Simulation summary

Q: What does r2SCAN meta-GGA give for SnBi2O6 (No. 163)?
A: The formation energy is -1.31 eV/atom.

Q: What does r2SCAN with HSE06 band edges give for Nb5Si3 on Si(001), with segregated Mg (remark: this method failed its lab check)?
A: The electron barrier is 0.33 eV and the hole barrier is 0.79 eV.

Q: What does DFT (PBEsol) give for SnNi2Co2U (No. 44) ((100) biaxial strain, ε = +1.2%)?
A: The lattice constant a is 4.736 Å, the lattice constant b is 5.009 Å, the lattice constant c is 6.981 Å, the density is 11.87 g/cm³, the mean distance to the nearest neighbour is 2.531 Å and the shortest distance from Sn to its first shell of neighbours is 2.810 Å.

Task: estimate the HSE06 hybrid DFT result for GaAg2Se2S (No. 9).
Answer: calculated band gap 0.00 eV

Q: What does DFT (PBEsol) give for RuMoHf2 (No. 123)?
A: The elastic Debye temperature is 299.9 K.

Q: What does r2SCAN with HSE06 band edges give for Pb-site Tl (TlPb) in pre-perovskite TiPbO3 (No. 87) (defect formation energy minimized over growth conditions)?
A: The formation energy with Fermi level at valence band top (charge +1) is -0.23 eV, the formation energy with Fermi level at valence band top (charge 0) is 1.07 eV and the formation energy with Fermi level at valence band top (charge -1) is 2.04 eV.

Task: estimate the r2SCAN meta-GGA result for GaAu8 (No. 71).
Answer: field gradient Vzz (Ga) 0.39 ×10²¹ V/m², field gradient's asymmetry (Ga) 0.75, quadrupole coupling size (Ga) 1.62 MHz and highest NQR line (Ga) 0.883 MHz

Task: estimate the r2SCAN meta-GGA result for Ca10(AsO4)6S (P-3).
Answer: electron mass (in the ab plane) 0.47 m_e and electron mass (along c) 0.50 m_e